DFT results

| compound | symmetry | theory | effective hole mass parallel to a [mₑ] | hole effective mass along the c axis [mₑ] |
|---|---|---|---|---|
| Be4H2O9Si2 | Cmc21 | r2SCAN meta-GGA | 2.2 | 4.8 |